| formula | space group | functional | result |
|---|---|---|---|
| AgCsF6RbSc | R3, #146 | PBEsol | volume of the unit cell (hexagonal axes, 30 atoms) 520.7 Å³ |
| BeFeNiSi | P4/nmm, #129 | PBE | volume of the unit cell 79.04 Å³; number of atoms in the cell 8 |
| AlLiMgPt | F-43m, #216 | PBEsol | volume of the unit cell 236.6 Å³; number of formula units Z 4 |
| AuBiO6Zr2 | P4/mmm, #123 | PBEsol | volume of the unit cell (10 atoms) 135.8 Å³; volume per atom 13.58 Å³ |
| CaGeZn | P4/nmm, #129 | r²SCAN | volume of the unit cell 125.8 Å³; number of formula units Z 2; volume per atom 20.96 Å³ |
| InNb2Pd | Fm-3m, #225 | r²SCAN | volume of the unit cell 290.2 Å³; number of atoms in the cell 16 |
| Hf3Bi | Pm-3n | PBEsol | volume of the unit cell (8 atoms) 173.8 Å³; volume per atom 21.73 Å³ |
| WZ AlAs | - | PBE+D3(BJ) | volume of the unit cell 91.28 Å³; number of atoms in the cell 4; volume per atom 22.82 Å³ |
| BaO4Sb2 | R-3m, #166 | r²SCAN+D4 | volume of the unit cell (hexagonal axes, Z = 3) 405.9 Å³ |
| O32VW7Zn16 | C2, #5 | r²SCANh | volume of the unit cell (112 atoms) 1462 Å³ |
| Li2LaRh | Cmcm | PET-MAD-S 1.6 (machine-learned potential) | volume of the unit cell 333.4 Å³; number of atoms in the cell 16; volume per atom 20.84 Å³ |
| MgPb4S5 | I4, #79 | PBEsol | volume of the unit cell (20 atoms) 485.3 Å³; volume per atom 24.26 Å³ |
| EuGe3Pt | I4mm, #107 | MACE-MPA-0 (machine-learned potential) | volume of the unit cell 207.1 Å³; number of atoms in the cell 10 |
| Hg3MgSe3Te | Amm2, #38 | r²SCAN | volume of the unit cell 484.3 Å³; number of formula units Z 2; volume per atom 30.27 Å³ |
| A-type Lu2O3 | P-3m1, #164 | SCAN | volume of the unit cell 62.88 Å³; number of formula units Z 1 |
| In5Ti3 | Pmmm, #47 | MACE-MPA-0 (machine-learned potential) | volume of the unit cell (8 atoms) 160.9 Å³ |